When MgAl2Te4 in Ama2 is calculated with PBEsol, the cell volume V (28 atoms) is 892.3 Å³.
When rhombohedral MgSc2O in R-3m is calculated with r2SCAN, the cell volume V (hexagonal axes) is 206.9 Å³ and the number of atoms in the cell is 12.
We ran r2SCAN+D3(BJ) on Cu2SnGeO6 in Pmm2 and found that its unit cell volume (10 atoms) is 118.7 Å³.
We ran HSE06+D3 on triclinic C16H8F6O6S2 in P-1 and found that its volume of the unit cell is 430.0 Å³ and its number of formula units Z is 1.
We ran r2SCAN on rhombohedral AgZnAlO3 in R3m and found that its cell volume V (hexagonal axes, Z = 3) is 203.4 Å³ and its volume per atom is 11.30 Å³.
We ran r2SCAN+U on monoclinic MgNiP2O7 in P21 and found that its volume of the conventional unit cell (22 atoms) is 258.1 Å³.
When rhombohedral InAlO3 in R32 is calculated with PET-MAD-S 1.6 (machine-learned potential), the unit cell volume (hexagonal axes, 30 atoms) is 315.9 Å³.
When Lu4Bi3P in Pm-3m is calculated with PBE+D4, the unit cell volume is 219.0 Å³ and the number of formula units Z is 1.
We ran r2SCAN on Nb2Fe3Al3 in R-3m and found that its unit-cell volume (hexagonal axes) is 1032 Å³ and its number of formula units Z is 9.
When monoclinic Ba3Bi2Se6 in C2/m is calculated with r2SCAN+rVV10, the unit cell volume (Z = 4) is 1445 Å³ and the volume per atom is 32.83 Å³.
When tetragonal RbCd4P2As in P4/mmm is calculated with sX-LDA, the unit cell volume is 201.8 Å³ and the number of formula units Z is 1.
We ran BEEF-vdW on orthorhombic PdAgCuS4 in Imma and found that its unit cell volume is 549.1 Å³ and its number of formula units Z is 4.
We ran PBE+D3 on wurtzite GaN and found that its unit cell volume is 46.29 Å³ and its number of formula units Z is 2.
We ran r2SCAN+U on Cs2NiPuO6 in C2/m and found that its volume of the unit cell is 773.6 Å³ and its number of atoms in the cell is 40.
When WNbO4 in I41md is calculated with r2SCAN, the volume of the unit cell (24 atoms) is 275.7 Å³.
When rhombohedral RbKBaSnI6 in R3 is calculated with MACE-MPA-0 (machine-learned potential), the volume of the conventional unit cell (hexagonal axes, 30 atoms) is 1548 Å³.
When perovskite YGaO3 in Pnma is calculated with HSE06, the volume of the conventional unit cell is 218.8 Å³ and the number of atoms in the cell is 20.
When orthorhombic Hf6CoRh5 in Cmmm is calculated with r2SCAN, the conventional cell volume is 409.2 Å³ and the number of atoms in the cell is 24.
We ran PBEsol on triclinic Sc10FeRu in P-1 and found that its volume of the conventional unit cell is 251.5 Å³ and its number of formula units Z is 1.
When hexagonal KIr2Cd3In6 in P6/mmm is calculated with r2SCAN, the cell volume (12 atoms) is 290.8 Å³.
When rhombohedral HgSbS2 in R-3m is calculated with PBEsol, the unit cell volume (hexagonal axes, Z = 3) is 274.4 Å³.
We ran r2SCAN on NaAgN2O6 in R-3 and found that its unit-cell volume (hexagonal axes) is 373.4 Å³ and its number of atoms in the cell is 30.
When trigonal Ba6Ru3O14 in P3 is calculated with r2SCAN, the unit cell volume (23 atoms) is 412.6 Å³ and the volume per atom is 17.94 Å³.
When rhombohedral RbScTe2 in R-3m is calculated with PBEsol, the cell volume (hexagonal axes, Z = 3) is 393.8 Å³.